{"compound": "spinel ZnIn₂O₄", "method": "DFT (LDA)", "volume of the conventional unit cell [Å³]": 691.5, "number of formula units Z": 8, "volume per atom [Å³]": 12.35}
{"compound": "CdHg₃Te₄", "space_group": "#38", "method": "DFT-PBEsol", "cell volume [Å³]": 550.7, "number of formula units Z": 2, "volume per atom [Å³]": 34.42}
{"compound": "Ge5Sn", "space_group": "I-4m2", "method": "GFN1-xTB (tight binding)", "cell volume [Å³]": 306.1, "number of formula units Z": 2, "volume per atom [Å³]": 25.51}
{"compound": "Pb2HfTiO6", "space_group": "P4mm", "method": "rSCAN", "cell volume V [Å³]": 133.4, "number of atoms in the cell": 10}
{"compound": "LaTe₂S", "space_group": "#63", "method": "DFT-PBEsol", "conventional cell volume (16 atoms) [Å³]": 446.1, "volume per atom [Å³]": 27.88}
{"compound": "CaLaAgTe₃", "space_group": "#11", "method": "DFT-PBEsol", "unit-cell volume [Å³]": 362.5, "number of atoms in the cell": 12, "volume per atom [Å³]": 30.21}
{"compound": "CsPbBiF₆", "space_group": "#2", "method": "DFT-r2SCAN", "volume of the unit cell [Å³]": 345.8, "number of atoms in the cell": 18}
{"compound": "YRhGe3", "space_group": "I4mm", "method": "DFT-r2SCAN", "unit cell volume (10 atoms) [Å³]": 188.7}
{"compound": "MoMn", "space_group": "#221", "method": "DFT-PBEsol", "cell volume V [Å³]": 25.78, "number of formula units Z": 1}
{"compound": "V₂MnRh", "space_group": "#123", "method": "DFT-r2SCAN", "volume of the conventional unit cell (Z = 1) [Å³]": 54.04}
{"compound": "Li₂BiAsF₁₂", "space_group": "#2", "method": "DFT-PBE", "unit cell volume [Å³]": 227.9, "number of atoms in the cell": 16}
{"compound": "CO₂", "space_group": "#20", "method": "PET-OMAD-S (machine-learned potential)", "cell volume V [Å³]": 189.5, "number of atoms in the cell": 24, "volume per atom [Å³]": 7.897}
{"compound": "PuB₁₂", "space_group": "#225", "method": "SCAN+rVV10", "volume of the unit cell (Z = 4) [Å³]": 409.4, "volume per atom [Å³]": 7.874}
{"compound": "Zn₄InHg₃Al₄", "space_group": "#107", "method": "DFT-r2SCAN", "cell volume (Z = 2) [Å³]": 451.6}
{"compound": "MnNi₃", "space_group": "#139", "method": "MEAM (force field)", "remark": "not the ground state", "volume of the unit cell (Z = 2) [Å³]": 90.46}
{"compound": "InGa₂AlAs₄", "space_group": "#8", "method": "SevenNet-0 (machine-learned potential)", "cell volume [Å³]": 402.5, "number of formula units Z": 2}
{"compound": "Fe₃As", "space_group": "#225", "method": "DFT-r2SCAN", "unit-cell volume [Å³]": 193.4, "number of formula units Z": 4, "volume per atom [Å³]": 12.09}
{"compound": "SrCeO₃", "space_group": "#62", "method": "HSEsol", "cell volume [Å³]": 307.4, "number of atoms in the cell": 20}
{"compound": "BaPdCdGa", "space_group": "#160", "method": "r2SCAN+SOC", "unit-cell volume (hexagonal axes, Z = 3) [Å³]": 317.9}
{"compound": "Mg₂Ni₉Ge₈", "space_group": "#191", "method": "DFT-r2SCAN", "volume of the conventional unit cell [Å³]": 252.9, "number of atoms in the cell": 19, "volume per atom [Å³]": 13.31}
{"compound": "ZnAgIn₂Al₆", "space_group": "#38", "method": "HSEsol", "unit cell volume (20 atoms) [Å³]": 383.3, "volume per atom [Å³]": 19.16}
{"compound": "Mg₃N₂", "space_group": "#194", "method": "DFT-r2SCAN", "unit cell volume (10 atoms) [Å³]": 125.1}
{"compound": "NaCl-type GaTe", "method": "AM05", "volume of the unit cell [Å³]": 194.7, "number of atoms in the cell": 8, "volume per atom [Å³]": 24.34}
{"compound": "Mg₃ZnO₄", "space_group": "#187", "method": "rigid-ion Morse (force field)", "cell volume V [Å³]": 89.25, "number of formula units Z": 1}